Simulation summary

PBEsol run on Na2In3Br5 [C2/m] finished: unit cell volume = 617.4 Å³, number of formula units Z = 2
r²SCAN+D3(BJ) run on Sb3AsO4F4 [P1] finished: unit cell volume = 203.8 Å³, number of atoms in the cell = 12
MACE-MPA-0 (machine-learned potential) run on HgZnOSe [P3m1, trigonal] finished: conventional cell volume (Z = 1) = 76.92 Å³
r2SCAN run on cesium aluminum fluoride Cs₅Al₄F₁₇ [P4/mmm, tetragonal] finished: unit cell volume (Z = 1) = 408.7 Å³